## LiAuP2 (Cc)
r²SCAN results
n-type DOS effective mass: 0.64 m_e
NC (300 K): 1.3e+19 cm⁻³
gap to the next-higher conduction band: 1.17 eV
hole mass: 0.39 m_e
hole DOS effective mass: 1.2 m_e
NV (300 K): 3.3e+19 cm⁻³

## RbNa2Np3S8 (Cm)
r²SCAN+rVV10 results
n-type DOS effective mass: 5.0 m_e
NC (300 K): 2.8e+20 cm⁻³
energy of the next same-spin conduction band above the lowest conduction band: 0.08 eV
opposite-spin CB edge relative to the overall CB minimum: 1.06 eV
hole mass: 6.1 m_e
hole DOS effective mass: 5.5 m_e

## Nb2Te9 (P-1)
r²SCAN+rVV10 results
n-type DOS effective mass: 2.5 m_e
NC (300 K): 9.7e+19 cm⁻³
gap to the next-higher conduction band: 0.00 eV
hole mass: 2.7 m_e
hole DOS effective mass: 3.0 m_e
NV (300 K): 1.3e+20 cm⁻³

## C8H7ClO3 (P21)
r²SCAN+rVV10 results
n-type DOS effective mass: 11 m_e
NC (300 K): 9.1e+20 cm⁻³
gap to the next-higher conduction band: 0.00 eV
hole mass: 8.5 m_e
hole DOS effective mass: 8.8 m_e
NV (300 K): 6.6e+20 cm⁻³

## Cs3K2AuAs2 (R-3m)
r²SCAN+rVV10 results
n-type DOS effective mass: 0.29 m_e
NC (300 K): 3.9e+18 cm⁻³
gap to the next-higher conduction band: 0.00 eV
hole mass: 1.4 m_e
hole DOS effective mass: 7.3 m_e
NV (300 K): 4.9e+20 cm⁻³

## CsRbAuBr (R3m)
r²SCAN+rVV10 results
n-type DOS effective mass: 0.43 m_e
NC (300 K): 7e+18 cm⁻³
gap to the next-higher conduction band: 2.20 eV
hole mass: 4.1 m_e
hole DOS effective mass: 11 m_e
NV (300 K): 8.7e+20 cm⁻³

## Ca2ZnMoN4 (Pmn21)
r²SCAN results
n-type DOS effective mass: 4.3 m_e
NC (300 K): 2.3e+20 cm⁻³
gap to the next-higher conduction band: 0.26 eV
hole mass: 4.4 m_e
hole DOS effective mass: 6.6 m_e
NV (300 K): 4.3e+20 cm⁻³

## C12H12Br2MnN4O2 (C2/c)
r²SCAN+rVV10 results
n-type DOS effective mass: 7.4 m_e
NC (300 K): 5.1e+20 cm⁻³
energy of the next same-spin conduction band above the lowest conduction band: 0.02 eV
hole mass: 13 m_e
hole DOS effective mass: 9.1 m_e
NV (300 K): 6.8e+20 cm⁻³